Computed values

At the r²SCAN+U level, FeHfF6 in P-1 shows an average spin moment per Fe atom including induced moments of 4 μB. According to r2SCAN meta-GGA, Ca3Pd2Ga3Ge in P-62m has a n(Pd 4d) per atom summed over filled states of 9.6, a barycentre of the filled part of the Pd 4d band referenced to the Fermi energy of -3.08 eV, a n(Ga 4s) per atom summed over filled states of 1.4, a barycentre of the filled part of the Ga 4s band referenced to the Fermi energy of -5.80 eV, a n(Ga 4p) per atom summed over filled states of 2.3 and a barycentre of the filled part of the Ga 4p band referenced to the Fermi energy of -2.54 eV. According to r²SCAN+U, CrWO$_4$ (chromium tungsten oxide) in P2$_1$/c, monoclinic has an elastic constant C$_{44}$ of 150 GPa, an elastic constant C$_{55}$ of 109 GPa, an elastic constant C$_{66}$ of 193 GPa, an elastic constant C$_{15}$ of 50.0 GPa, an elastic constant C$_{25}$ of -20.6 GPa and an elastic constant C$_{35}$ of 26.7 GPa. According to r2SCAN meta-GGA, intermetallic Mg$_{15}$In in P$\bar{6}$m2, hexagonal has a mean interband ε″ (800–2500 nm) of 81. At the r2SCAN meta-GGA level, Mg4PdAu5 in C2/m shows a bare plasma frequency ω$_{pl}$ of 6.68 eV, a r.m.s. Fermi speed of 10.3 ×10⁵ m/s, a ρ$_{0λ}$ product of 11.9 ×10⁻¹⁶ Ω m², an ω$_p$,min of 5.85 eV, a highest plasma frequency ω$_p$ in any direction of 7.23 eV and a ρ$_{0λ}$ along the best axis of 10.5 ×10⁻¹⁶ Ω m². According to r²SCAN+rVV10, palladium sulfite in C2/m, monoclinic has an effective mass of electrons in the layer plane of 0.90 m0, an electron effective mass m$_n$* (density of states) of 1.8 m0, a conduction-band effective DOS at 300 K of 6.3e+19 per cm³, a gap to the next-higher conduction band of 1.03 eV, an effective hole mass of 2.2 m0 and a m$_h$* (∥ layers) of 1.5 m0. According to r2SCAN meta-GGA, intermetallic IrAl$_3$ in P6$_3$/mmc, hexagonal (remark: metallic, and in good metals electrons carry most of the heat) has an electronic thermal conductivity κ$_e$ at 300 K estimated using the Wiedemann-Franz law of 28 W/(m·K), a ratio of bulk modulus to shear modulus of 2.60, a longitudinal wave speed c$_L$ of 5.81 km/s, a transverse wave speed c$_T$ of 2.93 km/s, a mean sound velocity v$_m$ of 3.28 km/s, a θ$_{Debye}$ of 394 K and a κ$_{min}$ of 1.1 W/(m·K). According to r2SCAN meta-GGA, Ti4RhIr3 in I4/mmm has an orbital-resolved DOS at E$_F$ for Ti 3d (eV⁻¹ per Ti atom) of 1.32, an orbital-resolved DOS at E$_F$ for Rh 4d (eV⁻¹ per Rh atom) of 0.46 and an orbital-resolved DOS at E$_F$ for Ir 5d (eV⁻¹ per Ir atom) of 0.39. According to r2SCAN meta-GGA, layered LiRhO$_2$ has an incompressibility of 135 GPa. At the r2SCAN meta-GGA level, Hf$_3$Rh$_2$PdGaAl$_2$ in Amm2, orthorhombic shows an electronic density of states N(E$_F$) with SO coupling of 0.44 per eV per atom. At the r2SCAN meta-GGA level, Ca$_3$Al$_2$N$_4$ (calcium aluminum nitride) in Pnna, orthorhombic (at 600 K) shows a lattice thermal conductivity (κ$_l$) along [100] of 2.4 W/(m·K), a lattice thermal conductivity κ$_l$ in the b direction of 3.6 W/(m·K) and a LTC along the c-axis of 2.1 W/(m·K). According to r²SCAN+rVV10, CuAuAs2Te2 in Cc (temperature: 300) has a lattice thermal conductivity along [001] at 300 K obtained by solving the BTE with r2SCAN force constants of 2.16 W/(m·K).